First-principles data

Calculations on alpha-P4S5 with r2SCAN+D4 yield a volume of the unit cell (18 atoms) of 442.6 Å³.
Calculations on wurtzite MnO with r2SCAN+U yield a volume of the unit cell of 53.16 Å³ and a number of formula units Z of 2.
With PBEsol, we obtain for Pd3Al [Pm-3m] a cell volume (4 atoms) of 57.03 Å³ and a volume per atom of 14.26 Å³.
Calculations on Cd2OTe [I-42d] with r²SCAN yield a volume of the unit cell (16 atoms) of 380.6 Å³.
With r2SCAN+rVV10, we obtain for CsCrUS4 [P-1] a unit cell volume of 381.2 Å³, a number of atoms in the cell of 14 and a volume per atom of 27.23 Å³.
With r2SCAN+rVV10, we obtain for rock-salt ScN [Fm-3m] a cell volume (8 atoms) of 90.48 Å³ and a volume per atom of 11.31 Å³.
With r2SCAN+rVV10, we obtain for SrHo2O4 [Pnma] a unit-cell volume (Z = 4) of 397.3 Å³.
With r²SCAN, we obtain for CaCuF5 [C2/c] a volume of the conventional unit cell (Z = 4) of 385.3 Å³.
With HSE06, we obtain for BaCdAu2Zn [F222] a volume of the conventional unit cell of 499.4 Å³, a number of formula units Z of 4 and a volume per atom of 24.97 Å³.
With r2SCANh, we obtain for chalcopyrite BeGeP2 a cell volume V (Z = 4) of 278.4 Å³ and a volume per atom of 17.40 Å³.
Calculations on SnSSe [Cc] with r²SCAN yield a volume of the conventional unit cell of 368.6 Å³ and a number of formula units Z of 4.
Calculations on ordered In0.5Ga0.25Al0.25Sb [P3m1] with PBE yield a unit-cell volume of 266.0 Å³, a number of atoms in the cell of 8 and a volume per atom of 33.24 Å³.
With r2SCAN+rVV10, we obtain for La4P2Br3 [P-3m1] a volume of the conventional unit cell of 270.2 Å³, a number of formula units Z of 1 and a volume per atom of 30.02 Å³.
With PBEsol, we obtain for CoPt2Ni4 [C2/m] a conventional cell volume (14 atoms) of 167.0 Å³ and a volume per atom of 11.93 Å³.
Calculations on Mn4Cr3Ru [Pmmm] with SevenNet-l3i5 (machine-learned potential) yield a conventional cell volume (Z = 1) of 95.95 Å³ and a volume per atom of 11.99 Å³.
With rev-vdW-DF2, we obtain for C16 Zr2Ni [I4/mcm] a unit-cell volume (12 atoms) of 216.4 Å³.